Calculated properties

crystal; symmetry; system; theory; remark; result
Ca2YAsSe2; Immm, orthorhombic; bands: hse06, direction: fastest, kelvin: 300, field: 100, length: 50, height: 1.1; ensemble Monte Carlo (on r2SCAN's valleys corrected by HSE06, with an input set by hand); with an input chosen by hand; "electron peak velocity v_peak 1.12 10⁷ cm/s; field required for 90% of maximum electron velocity 91 kV/cm; electron drift velocity at 100 kV/cm 1.06 10⁷ cm/s; average electron energy at 100 kV/cm 0.154 eV; electron v_avg from x = 0 to 50 nm under an applied field of 100 kV/cm 1.02 10⁷ cm/s; electron drift mobility in the field direction from Monte Carlo simulation 140 cm²/Vs"
BeIn6As4Se4; F-43m, cubic; bands: hse06, direction: fastest, kelvin: 300, field: 100, length: 50; ensemble Monte Carlo (on r2SCAN's valleys corrected by HSE06); -; "electron peak velocity v_peak 1.78 10⁷ cm/s; field required for 90% of maximum electron velocity 11 kV/cm; electron peak-velocity field 15 kV/cm; percentage fall in electron velocity from its maximum on doubling the field 27 %; electron drift velocity at 100 kV/cm 0.74 10⁷ cm/s; average electron energy at 100 kV/cm 0.979 eV"
MgIn3SnP5; Cm, monoclinic; bands: hse06, direction: fastest, kelvin: 300, field: 100, length: 50; ensemble Monte Carlo (on r2SCAN's valleys corrected by HSE06); -; "electron peak velocity v_peak 1.88 10⁷ cm/s; field required for 90% of maximum electron velocity 11 kV/cm; percentage fall in electron velocity from its maximum on doubling the field 8 %; electron v_avg from x = 0 to 50 nm under an applied field of 100 kV/cm 3.07 10⁷ cm/s; electron drift mobility in the field direction from Monte Carlo simulation 3000 cm²/Vs"